First-principles data

formula; symmetry; case; theory; result
gallium selenide (0001) [P-6m2]/molybdenum disulfide (0001) [R3m] heterojunction; -; -; r2SCAN+rVV10 with HSE06 band edges; "valence offset (film less substrate) 0.28 eV; conduction offset (film less substrate) 0.65 eV"
CsVO3; Pbcm; at 300 K; r²SCAN; frequency below which heat is carried in 100 nm grains (90%) 791 cm-1